| Crystal | Space group | Functional | Result |
|---|---|---|---|
| ilmenite-type LiNbO3 | R-3 | DFT-PBEsol | volume of the unit cell (hexagonal axes) 330.6 Å³; number of atoms in the cell 30 |
| rhombohedral lanthanum zirconium arsenide LaZrAs2 | R-3m, rhombohedral | DFT-PBEsol | unit cell volume (hexagonal axes, Z = 3) 281.4 Å³ |